Calculated properties

compound & symmetry & system & functional & high-frequency dielectric constant used as input to AMSET \\
\hline
ordered Ge$_{0.8}$Si$_{0.2}$Te & No. 160 & temperature: 600, bands: hse06, carriers: electrons, doping: 19 & perturbation theory (r2SCAN) & 42.6 \\
CaIr$_{2}$P$_{2}$ & No. 154 & - & perturbation theory (r2SCAN) & 28.3 \\